| compound | space group | case | theory | remark | result |
|---|---|---|---|---|---|
| Mg3RhAl3Si2 | P31m | neutral Mg-on-Al antisite, 54-atom cell, from the pure elements | r²SCAN | - | formation energy 0.59 eV |
| ZrNb3C3 | R3m | Hf substituting for Zr, 1 in 4 | rMS-RPBEl | doubtful: it includes the strain energy of another functional's geometry | substitution energy -0.08 eV |
| MnPtTeO6 | P-31c | - | r²SCAN+U | - | hole mass (in the ab plane) 4.1 m_e; hole mass (along c) 11 m_e |
| C13H17ClN4O | P-1 | - | r²SCAN+rVV10 | - | energy above hull 174 meV/atom; cohesive energy 4.71 eV/atom; density 1.35 g/cm³ |
| wurtzite GaN | P63mc | In on Ga's site next to Mg on Ga's site | HSE | a level of In_Ga–Mg_Ga(0) may be missing | binding energy (positive if they attract) (Fermi level at the valence band's top) -0.03 eV; binding energy (positive if they attract) (between neutral defects) -0.03 eV |
| TiO2 | - | C migration by the interstitial mechanism, rutile, charge +4 | CCSD(T) embedded in RPA+ | this method missed its lab check | migration barrier (along [0 0 1]) 0.89 eV |
| La2Ni4Ga3Sn | P-4m2 | - | r²SCAN | - | nearest neighbours (Ni–Ga) 2.41 Å; nearest neighbours (Ni–Sn) 2.55 Å; nearest neighbours (La–Ni) 3.16 Å |
| Ba2PtIn7 | P-4m2 | - | r²SCAN | - | interband ε2 (3 eV) 10; interband ε2 (5 eV) 5.1 |
| Rb3Pm2HoTe6 | C2/m | - | r²SCAN+rVV10 | - | electron density of states mass 1.3 m_e; effective density of conduction states at 300 K 3.8e+19 per cm³; distance to the next conduction band 0.20 eV; hole mass 0.53 m_e; hole density of states mass 1.0 m_e; effective density of valence states at 300 K 2.7e+19 per cm³ |
| Sr4Rh2TiO9 | P321 | - | r²SCAN | - | nearest neighbours (Ti–O) 1.96 Å; nearest neighbours (Rh–O) 2.01 Å; nearest neighbours (Sr–O) 2.39 Å |
| Co2NiInN | P4/mmm | - | r²SCAN | - | field gradient Vzz (N) 2.00 ×10²¹ V/m²; field gradient's asymmetry (N) 0.00; quadrupole coupling size (N) 0.988 MHz; highest NQR line (N) 0.741 MHz |
| Sr2CuSbS5 | Cmc21 | - | r²SCAN | - | bulk modulus 47 GPa |